First-principles data

Formula  Space group  Functional  Reflectance (450 nm) [%]  Reflectance (550 nm) [%]  Reflectance (633 nm) [%]  Reflectance (650 nm) [%]
KReCl₆  No. 216  r2SCAN+rVV10  24  15  13  13
TiFeRhSn  No. 216  r²SCAN  53  50  45  46
Pd₁₅P₂  No. 148  r²SCAN  56  61  65  65
NdMgSi2  I41/amd  r²SCAN  51  52  52  52
TiVWMo3  P21/m  r²SCAN  57  58  60  61
ThVB4  Cmmm  r²SCAN  43  45  44  45
Y4ScIr5  P4/mmm  r²SCAN  30  53  67  68
LaNi4P12  Im-3  r²SCAN  49  49  53  53
CaMg₂Cu₉  No. 166  r²SCAN  61  69  76  78
ScMgRuCu  No. 216  r²SCAN  48  54  57  57
ThAu₂Al₂  No. 129  r²SCAN  52  56  53  52
BaAl₃Ge₃  No. 223  r²SCAN  57  46  43  42
Ni₃Cu₃Zn₂B  No. 189  r²SCAN  55  63  57  56
La2Cu2AsO2S  P4mm  r²SCAN  22  22  17  16
V5CP2  Pbam  r²SCAN  56  58  59  59
CaYNi₄P₄  No. 123  r²SCAN  43  45  47  47